With DFT-r2SCAN, we obtain for MnPd6Cu in Fm-3m, No. 225 a lightness in the CIE L*a*b* color space of 83, an a* of 0.00, a b* value of 0.00 and a colour coordinate C* (CIELAB) of 0.00.